Simulation summary

Compound  Symmetry  Case  Theory  Remark  Result
AgGaSiSe4  I-4, tetragonal  substitutional N impurity at the Se site  r²SCAN+rVV10 with HSE06 band edges  -  unpaired electrons (charge 0) 1; unpaired electrons (charge -1) 0.00
monoclinic AlNbO4  C2/m  interstitial O  r²SCAN with HSE06 band edges  -  unpaired electrons (charge +1) 1; unpaired electrons (charge 0) 0.00; unpaired electrons (charge -1) 1; unpaired electrons (charge -2) 0.00
SrSc2(SeO3)4  P-1, triclinic  Sr-on-Sc antisite, 1e site (0.5, 0.5, 0)  r²SCAN with HSE06 band edges  further charges may be stable  unpaired electrons (charge 0) 1; unpaired electrons (charge -1) 0.00
Ca2LaNbO6  R3, rhombohedral  substitutional Eu impurity at the Ca site, 3a (0, 0, 0)  r²SCAN with HSE06 band edges  -  unpaired electrons (charge +2) 5; unpaired electrons (charge +1) 6; unpaired electrons (charge 0) 7